Simulation summary

[DFT-PBEsol] La4AsS7 (space group No. 115): cell volume (12 atoms) = 263.8 Å³
[DFT-PBEsol] NbHfO4 (space group No. 115): volume of the unit cell (Z = 1) = 63.22 Å³, volume per atom = 10.54 Å³
[DFT-PBE] wurtzite AlSb: unit-cell volume (Z = 2) = 121.0 Å³
[DFT-r2SCAN] RbKCs2Te6 (space group No. 8): volume of the conventional unit cell (20 atoms) = 874.5 Å³
[DFT-HSE06] Cs2TeF4Br2 (space group No. 139): unit cell volume = 587.3 Å³, number of atoms in the cell = 18
[DFT (LDA)] HfSiC2 (space group P3m1): volume of the unit cell (Z = 1) = 50.87 Å³
[rev-vdW-DF2] SbBN2 (space group No. 164): cell volume V (8 atoms) = 112.8 Å³
[DFT-r2SCAN] Mn5Y12C15 (space group No. 189): unit-cell volume = 483.5 Å³, number of formula units Z = 1
[r²SCAN+rVV10] orthorhombic CaBr2: unit cell volume (6 atoms) = 192.7 Å³
[DFT-PBEsol] WP2 (space group C2/m): conventional cell volume (Z = 4) = 173.5 Å³
[PET-OMat-S (machine-learned potential)] CoAuCu3In (space group P3m1): unit cell volume = 86.01 Å³, number of formula units Z = 1
[DFT-r2SCAN] CdHf (space group No. 129): cell volume V = 85.10 Å³, number of formula units Z = 2
[DFT-PBE] Al4Ba (space group No. 139): volume of the unit cell (Z = 2) = 237.6 Å³
[HSE06+D3] ZrPtSSe3 (space group Pm): unit-cell volume (Z = 1) = 135.8 Å³, volume per atom = 22.63 Å³
[r²SCAN+rVV10] MoO3 (space group R3m): cell volume V (hexagonal axes, Z = 3) = 169.3 Å³
[DFT-r2SCAN] RuSn2Ba4O10 (space group No. 139): unit cell volume = 499.8 Å³, number of atoms in the cell = 34
[DFT-r2SCAN] Ba4Si2N4Br2ICl (space group No. 1): volume of the conventional unit cell = 398.1 Å³, number of atoms in the cell = 14
[DFT-PBEsol] Ga8Pd16Zr7Po (space group No. 225): volume of the conventional unit cell (Z = 4) = 2102 Å³
[revTPSS] CsDyCdSe3 (space group Cmcm): unit cell volume = 760.1 Å³, number of atoms in the cell = 24, volume per atom = 31.67 Å³
[DFT-HSE06] ZnS2O7 (space group No. 5): conventional cell volume (20 atoms) = 320.6 Å³, volume per atom = 16.03 Å³
[DFT-r2SCAN] In2B2Al3As7 (space group No. 160): volume of the conventional unit cell (hexagonal axes, 42 atoms) = 918.0 Å³
[PET-MAD-S 1.6 (machine-learned potential)] AlBNAs (space group No. 156): volume of the conventional unit cell = 156.8 Å³, number of atoms in the cell = 12
[DFT-r2SCAN] Cd4ZnSe2Te3 (space group R3m): unit cell volume (hexagonal axes) = 940.7 Å³, number of formula units Z = 3
[DFT-PBEsol] Nb3TaSi3Ge (space group No. 6): cell volume V (8 atoms) = 128.1 Å³
[DFT (LDA)] Ni3InN (space group Pm-3m): volume of the conventional unit cell (Z = 1) = 53.90 Å³
[DFT-HSE06] As6WO12 (space group No. 148): conventional cell volume (hexagonal axes) = 957.6 Å³, number of atoms in the cell = 57
[r²SCAN+rVV10] Sn4Te3Se (space group No. 6): unit-cell volume (8 atoms) = 248.1 Å³
[DFT-PBEsol] LiMgIn (space group P63/mmc): cell volume (6 atoms) = 119.6 Å³, volume per atom = 19.94 Å³
[DFT-r2SCAN] Ti2ZrGe (space group No. 63): cell volume V (16 atoms) = 288.8 Å³, volume per atom = 18.05 Å³
[HSEsol] spinel Cr2MnS4 (space group No. 227): unit cell volume = 1016 Å³, number of formula units Z = 8
[DFT-PBE] InGa2Sb3 (space group P3m1): volume of the conventional unit cell (Z = 1) = 192.4 Å³
[r²SCAN+rVV10] C11H12O4 (space group No. 9): volume of the unit cell (108 atoms) = 895.3 Å³